1. Sr$_2$Cu$_4$ZnSi$_3$ (space group P$\bar{4}$m2, tetragonal): DFT-r2SCAN free-carrier plasma frequency 4.93 eV, root-mean-square Fermi velocity 5.98 ×10⁵ m/s, resistivity–mean free path product (ρλ) 13.8 ×10⁻¹⁶ Ω m², minimum plasma frequency 4.36 eV, highest plasma frequency ω$_p$ in any direction 5.20 eV, resistivity scaling figure of merit ρλ for the best axis 12.5 ×10⁻¹⁶ Ω m²
2. Ti4GeSbN2 (space group P-6m2): DFT-r2SCAN free-carrier plasma frequency 4.74 eV, root-mean-square Fermi velocity 3.76 ×10⁵ m/s, resistivity–mean free path product (ρλ) 9.79 ×10⁻¹⁶ Ω m², minimum plasma frequency 3.16 eV, highest plasma frequency ω$_p$ in any direction 5.35 eV, resistivity scaling figure of merit ρλ for the best axis 7.57 ×10⁻¹⁶ Ω m²
3. Zr3Rh (space group Cmcm): DFT-r2SCAN free-carrier plasma frequency 3.10 eV, root-mean-square Fermi velocity 2.79 ×10⁵ m/s, resistivity–mean free path product (ρλ) 16.1 ×10⁻¹⁶ Ω m², minimum plasma frequency 2.68 eV, highest plasma frequency ω$_p$ in any direction 3.59 eV, resistivity scaling figure of merit ρλ for the best axis 13.6 ×10⁻¹⁶ Ω m²
4. Ba2PtP3 (space group P21/c): r2SCAN+rVV10 free-carrier plasma frequency 1.90 eV, root-mean-square Fermi velocity 2.74 ×10⁵ m/s, resistivity–mean free path product (ρλ) 42.3 ×10⁻¹⁶ Ω m², minimum plasma frequency 1.20 eV, highest plasma frequency ω$_p$ in any direction 2.46 eV, resistivity scaling figure of merit ρλ for the best axis 28.4 ×10⁻¹⁶ Ω m²